According to DFT (r2SCAN), orthorhombic Pr5Sn4 [Pnma, orthorhombic] has a net spin magnetisation M_spin of the non-4f electrons with SOC of 0.64 μB per formula unit.